First-principles data

| Formula | Symmetry | Functional | Result |
|---|---|---|---|
| Cd2Hg2TeSe3 | P3m1 | DFT-PBEsol | volume of the conventional unit cell 480.9 Å³; number of formula units Z 2 |
| rhombohedral SnSi4 | R3m | GFN1-xTB (tight binding) | volume of the conventional unit cell (hexagonal axes, 30 atoms) 710.8 Å³ |
| orthorhombic BaLa2TiN4 | Cmcm | DFT (r2SCAN) | volume of the conventional unit cell 585.6 Å³; number of formula units Z 4 |
| tetragonal WMoRu2 | P4/mmm | DFT-PBEsol | volume of the conventional unit cell 57.78 Å³; number of atoms in the cell 4; volume per atom 14.45 Å³ |
| orthorhombic HfTaNbC3 | Imm2 | DFT (r2SCAN) | volume of the conventional unit cell (Z = 2) 138.7 Å³ |
| CsTl2TmCl6 | R3 | r²SCAN+rVV10 | volume of the conventional unit cell (hexagonal axes, 30 atoms) 1007 Å³ |
| monoclinic Sr(NH3)2Te | C2/c | r²SCAN+rVV10 | volume of the conventional unit cell (Z = 8) 1079 Å³ |
| orthorhombic Y3Au | Cmcm | DFT-PBEsol | volume of the conventional unit cell (Z = 4) 432.3 Å³ |
| orthorhombic RhTaMoO7 | P21212 | r²SCAN+rVV10 | volume of the conventional unit cell (Z = 4) 446.8 Å³ |
| monoclinic PbNpO2(TeO3)2 | C2/m | r²SCAN+rVV10 | volume of the conventional unit cell 381.6 Å³; number of atoms in the cell 24 |
| hexagonal ThZn2 | P6/mmm | DFT (r2SCAN) | volume of the conventional unit cell 64.39 Å³; number of atoms in the cell 3 |
| hexagonal Ti3Rh2IrGa3 | P-62m | DFT (r2SCAN) | volume of the conventional unit cell (9 atoms) 134.4 Å³ |
| cubic Si | Ia-3 | LAK | volume of the conventional unit cell (16 atoms) 298.7 Å³ |
| Ga2O3 | Pbcn | hybrid DFT (HSE06) | volume of the conventional unit cell (Z = 4) 187.3 Å³ |
| orthorhombic CsLiMgI4 | I222 | DFT (r2SCAN) | volume of the conventional unit cell (Z = 2) 639.7 Å³; volume per atom 45.69 Å³ |
| monoclinic LuWO4 | P2/c | r²SCAN+U+rVV10 | volume of the conventional unit cell 139.9 Å³; number of atoms in the cell 12; volume per atom 11.66 Å³ |